DFT results

Task: estimate the DFT-r2SCAN result for monoclinic BaCO3 [#11] (at 300 K).
Answer: heat-carrier mean free path (median) 12 nm, median vg (heat carriers) 2.3 km/s and median τ of heat-carrying phonons 4.5 ps

Task: estimate the DFT-r2SCAN result for Zn2Ga2O5 [R3m] (at 600 K).
Answer: heat-carrier mean free path (median) 10 nm, median vg (heat carriers) 2.9 km/s and median τ of heat-carrying phonons 3.2 ps

Task: estimate the r²SCAN+U result for Ni2HfGeO6 [R3] (at 600 K).
Answer: heat-carrier mean free path (median) 41 nm, median vg (heat carriers) 3.4 km/s and median τ of heat-carrying phonons 9.5 ps

Task: estimate the DFT-r2SCAN result for Mg2HgS3 [#43] (at 300 K).
Answer: heat-carrier mean free path (median) 22 nm, median vg (heat carriers) 1.8 km/s and median τ of heat-carrying phonons 19 ps